{"compound": "ZnSnAsP", "space_group": "I212121", "method": "r2SCAN, quasi-harmonic to first order", "mean linear thermal expansion at 300 K by r2SCAN [10⁻⁶/K]": 6.5, "mean linear thermal expansion from 300 to 1000 K by r2SCAN [10⁻⁶/K]": 7.2, "mean Grüneisen parameter at 300 K by r2SCAN": 0.82, "thermal pressure coefficient at 300 K by r2SCAN [MPa/K]": 1.31}